Simulation summary

Crystal; Symmetry; Method; C11 [GPa]; C12 [GPa]; C13 [GPa]; C33 [GPa]; C44 [GPa]; C66 [GPa]
Ba3CaZn2; P4/mmm; DFT (r2SCAN); 33.9; 8.4; 10.5; 27.1; 12.4; 11.6